Li2YScAg2In2 in P-4m2 / r²SCAN / resistivity–mean free path product along the worst axis: 71.1 ×10⁻¹⁶ Ω m²
orthorhombic ordered CaPtAs<sub>0.5</sub>P<sub>0.5</sub> in Pmc2<sub>1</sub> / r²SCAN / resistivity–mean free path product along the worst axis: 246 ×10⁻¹⁶ Ω m²
CaZn4Al2 in I4/mmm / r²SCAN / resistivity–mean free path product along the worst axis: 10.9 ×10⁻¹⁶ Ω m²
hexagonal HoCuSi in P6<sub>3</sub>/mmc / r²SCAN / resistivity–mean free path product along the worst axis: 42.8 ×10⁻¹⁶ Ω m²
tetragonal Pd<sub>2</sub>AuBi in P4/mmm / r²SCAN / resistivity–mean free path product along the worst axis: 15.7 ×10⁻¹⁶ Ω m²
Ti4In3Ga in P4/mmm / r²SCAN / resistivity–mean free path product along the worst axis: 85.2 ×10⁻¹⁶ Ω m²
orthorhombic FeRu<sub>5</sub> in Amm2 / r²SCAN / resistivity–mean free path product along the worst axis: 13.2 ×10⁻¹⁶ Ω m²
Y5Zn2Ga in I4/mcm / r²SCAN / resistivity–mean free path product along the worst axis: 53.0 ×10⁻¹⁶ Ω m² / spin polarization P of the electric current: -19 %
MgAu3Zn in P21/m / r²SCAN / resistivity–mean free path product along the worst axis: 16.2 ×10⁻¹⁶ Ω m²
tetragonal ordered ScIn<sub>0.8</sub>Al<sub>0.2</sub> in P4/mmm / r²SCAN / resistivity–mean free path product along the worst axis: 27.1 ×10⁻¹⁶ Ω m²
orthorhombic Y<sub>6</sub>Ni<sub>2</sub>Rh in Immm / r²SCAN / resistivity–mean free path product along the worst axis: 44.6 ×10⁻¹⁶ Ω m²
orthorhombic CaAgAuZn<sub>2</sub> in Imm2 / r²SCAN / resistivity–mean free path product along the worst axis: 13.3 ×10⁻¹⁶ Ω m²